Simulation summary

Formula, Symmetry, Method, Remark, Result
Rb₂BaU₂S₇, No. 139, r2SCAN+rVV10 shifted to the HSE06 gap, -, computed offset of the absorption onset above the band gap 0.23 eV; photon energy at which the direct absorption coefficient reaches 10 μm⁻¹ 2.43 eV; direct-transition absorption coefficient α(589 nm) 0.61 per μm; limiting efficiency of a 0.5-micrometre-thick solar cell based on the direct absorption spectrum 17.7 %
Tl₂Ge₂Se₅, No. 15, r2SCAN+rVV10 shifted to the HSE06 gap, -, computed offset of the absorption onset above the band gap 0.18 eV; photon energy at which the direct absorption coefficient reaches 10 μm⁻¹ 2.60 eV; direct-transition absorption coefficient α(589 nm) 0.00 per μm; limiting efficiency of a 0.5-micrometre-thick solar cell based on the direct absorption spectrum 15.1 %
Mn₃V(PO₄)₄, No. 6, r2SCAN+U shifted to the HSE06 gap, -, computed offset of the absorption onset above the band gap 0.30 eV; photon energy at which the direct absorption coefficient reaches 10 μm⁻¹ 2.06 eV; direct-transition absorption coefficient α(589 nm) 20 per μm; limiting efficiency of a 0.5-micrometre-thick solar cell based on the direct absorption spectrum 19.0 %
La2Hf2O5Te2, I4/mmm, r2SCAN+rVV10 shifted to the HSE06 gap, -, computed offset of the absorption onset above the band gap 0.15 eV; photon energy at which the direct absorption coefficient reaches 10 μm⁻¹ 3.43 eV; direct-transition absorption coefficient α(589 nm) 0.018 per μm; limiting efficiency of a 0.5-micrometre-thick solar cell based on the direct absorption spectrum 17.1 %
RaCu₂S₂, No. 139, r2SCAN shifted to the HSE06 gap, -, computed offset of the absorption onset above the band gap 0.01 eV; photon energy at which the direct absorption coefficient reaches 10 μm⁻¹ 2.80 eV; direct-transition absorption coefficient α(589 nm) 3.5 per μm; limiting efficiency of a 0.5-micrometre-thick solar cell based on the direct absorption spectrum 28.7 %
C3H2AgN3O2, P21/c, r2SCAN+rVV10 shifted to the HSE06 gap, -, computed offset of the absorption onset above the band gap 0.14 eV; photon energy at which the direct absorption coefficient reaches 10 μm⁻¹ 3.02 eV; direct-transition absorption coefficient α(589 nm) 0.00 per μm; limiting efficiency of a 0.5-micrometre-thick solar cell based on the direct absorption spectrum 6.5 %
PrSF, P4/nmm, r2SCAN shifted to the HSE06 gap, 4f levels left out, computed offset of the absorption onset above the band gap 0.49 eV; photon energy at which the direct absorption coefficient reaches 10 μm⁻¹ 4.53 eV; direct-transition absorption coefficient α(589 nm) 0.00 per μm; limiting efficiency of a 0.5-micrometre-thick solar cell based on the direct absorption spectrum 9.3 %
MgSnMoO₆, No. 102, r2SCAN shifted to the HSE06 gap, -, computed offset of the absorption onset above the band gap 0.70 eV; photon energy at which the direct absorption coefficient reaches 10 μm⁻¹ 3.87 eV; direct-transition absorption coefficient α(589 nm) 0.00 per μm; limiting efficiency of a 0.5-micrometre-thick solar cell based on the direct absorption spectrum 2.6 %
BaCu₂H₄, No. 9, r2SCAN shifted to the HSE06 gap, -, computed offset of the absorption onset above the band gap 0.59 eV; photon energy at which the direct absorption coefficient reaches 10 μm⁻¹ 2.95 eV; direct-transition absorption coefficient α(589 nm) 0.00 per μm; limiting efficiency of a 0.5-micrometre-thick solar cell based on the direct absorption spectrum 5.5 %
Ag3PdCl7, Cm, r2SCAN+rVV10 shifted to the HSE06 gap, -, computed offset of the absorption onset above the band gap 0.17 eV; photon energy at which the direct absorption coefficient reaches 10 μm⁻¹ 1.41 eV; direct-transition absorption coefficient α(589 nm) 27 per μm; limiting efficiency of a 0.5-micrometre-thick solar cell based on the direct absorption spectrum 27.3 %
C₁₇H₁₁MnN₅S₂, No. 15, r2SCAN+rVV10 shifted to the HSE06 gap, -, computed offset of the absorption onset above the band gap 0.97 eV; photon energy at which the direct absorption coefficient reaches 10 μm⁻¹ 4.28 eV; direct-transition absorption coefficient α(589 nm) 0.00 per μm; limiting efficiency of a 0.5-micrometre-thick solar cell based on the direct absorption spectrum 1.5 %
Ca₃PbF₂, No. 63, r2SCAN shifted to the HSE06 gap, -, computed offset of the absorption onset above the band gap 0.06 eV; photon energy at which the direct absorption coefficient reaches 10 μm⁻¹ 1.67 eV; direct-transition absorption coefficient α(589 nm) 64 per μm; limiting efficiency of a 0.5-micrometre-thick solar cell based on the direct absorption spectrum 31.2 %
BaSr₂In₂O₆, No. 107, r2SCAN shifted to the HSE06 gap, -, computed offset of the absorption onset above the band gap 0.91 eV; photon energy at which the direct absorption coefficient reaches 10 μm⁻¹ 5.02 eV; direct-transition absorption coefficient α(589 nm) 0.00 per μm; limiting efficiency of a 0.5-micrometre-thick solar cell based on the direct absorption spectrum 2.4 %
Ag6TaNbTe8, P-4m2, r2SCAN+rVV10 shifted to the HSE06 gap, -, computed offset of the absorption onset above the band gap 0.54 eV; photon energy at which the direct absorption coefficient reaches 10 μm⁻¹ 2.48 eV; direct-transition absorption coefficient α(589 nm) 0.17 per μm; limiting efficiency of a 0.5-micrometre-thick solar cell based on the direct absorption spectrum 13.9 %
C₂₀H₁₆N₂O₂, No. 2, r2SCAN+rVV10 shifted to the HSE06 gap, -, computed offset of the absorption onset above the band gap 0.21 eV; photon energy at which the direct absorption coefficient reaches 10 μm⁻¹ 3.20 eV; direct-transition absorption coefficient α(589 nm) 0.00 per μm; limiting efficiency of a 0.5-micrometre-thick solar cell based on the direct absorption spectrum 2.6 %
Cs2CaYbSb2, P-4m2, r2SCAN+rVV10 shifted to the HSE06 gap, -, computed offset of the absorption onset above the band gap 0.21 eV; photon energy at which the direct absorption coefficient reaches 10 μm⁻¹ 2.66 eV; direct-transition absorption coefficient α(589 nm) 0.79 per μm; limiting efficiency of a 0.5-micrometre-thick solar cell based on the direct absorption spectrum 18.5 %
Cs2LiLuAs2, Ibam, r2SCAN+rVV10 shifted to the HSE06 gap, -, computed offset of the absorption onset above the band gap 0.56 eV; photon energy at which the direct absorption coefficient reaches 10 μm⁻¹ 2.84 eV; direct-transition absorption coefficient α(589 nm) 0.00 per μm; limiting efficiency of a 0.5-micrometre-thick solar cell based on the direct absorption spectrum 12.7 %
Sr₃CoNbO₇, No. 41, r2SCAN+U shifted to the HSE06 gap, -, computed offset of the absorption onset above the band gap 0.91 eV; photon energy at which the direct absorption coefficient reaches 10 μm⁻¹ 3.44 eV; direct-transition absorption coefficient α(589 nm) 0.00 per μm; limiting efficiency of a 0.5-micrometre-thick solar cell based on the direct absorption spectrum 5.1 %
Sr₃SbAs₂, No. 189, r2SCAN+rVV10 shifted to the HSE06 gap, -, computed offset of the absorption onset above the band gap 1.41 eV; photon energy at which the direct absorption coefficient reaches 10 μm⁻¹ 1.90 eV; limiting efficiency of a 0.5-micrometre-thick solar cell based on the direct absorption spectrum 2.6 %
Ba4NiO6, R-3c, r2SCAN+U shifted to the HSE06 gap, -, computed offset of the absorption onset above the band gap 0.15 eV; photon energy at which the direct absorption coefficient reaches 10 μm⁻¹ 2.88 eV; direct-transition absorption coefficient α(589 nm) 0.00 per μm; limiting efficiency of a 0.5-micrometre-thick solar cell based on the direct absorption spectrum 9.5 %
ZnV₂O(PO₄)₂, No. 62, r2SCAN+U shifted to the HSE06 gap, -, computed offset of the absorption onset above the band gap 0.10 eV; photon energy at which the direct absorption coefficient reaches 10 μm⁻¹ 3.40 eV; direct-transition absorption coefficient α(589 nm) 0.00 per μm; limiting efficiency of a 0.5-micrometre-thick solar cell based on the direct absorption spectrum 9.2 %
La3B2N5, P21/c, r2SCAN shifted to the HSE06 gap, -, computed offset of the absorption onset above the band gap 0.44 eV; photon energy at which the direct absorption coefficient reaches 10 μm⁻¹ 3.04 eV; direct-transition absorption coefficient α(589 nm) 0.00 per μm; limiting efficiency of a 0.5-micrometre-thick solar cell based on the direct absorption spectrum 12.1 %
C₂₀H₃₆NiS₈, No. 2, r2SCAN+rVV10 shifted to the HSE06 gap, -, computed offset of the absorption onset above the band gap 0.15 eV; photon energy at which the direct absorption coefficient reaches 10 μm⁻¹ 0.86 eV; direct-transition absorption coefficient α(589 nm) 0.16 per μm; limiting efficiency of a 0.5-micrometre-thick solar cell based on the direct absorption spectrum 10.0 %
Ba3U2O7, C2, r2SCAN+U shifted to the HSE06 gap, -, computed offset of the absorption onset above the band gap 0.42 eV; photon energy at which the direct absorption coefficient reaches 10 μm⁻¹ 5.65 eV; direct-transition absorption coefficient α(589 nm) 1.8 per μm; limiting efficiency of a 0.5-micrometre-thick solar cell based on the direct absorption spectrum 18.5 %